DFT results

ScZr2Si (I-4m2, tetragonal) (same cell size and shape as ScZr2Al) was studied in DFT-PBEsol (remark: without LO-TO splitting), where its highest optical phonon frequency at Γ equals 240 1/cm.
Within r²SCAN+rVV10, orthorhombic PtGeSe(010) on top of cubic Si(100) is found to have a shortest nearest-neighbour distance across the interface of 2.32 Å and an interface dipole Δ of 0.322 eV.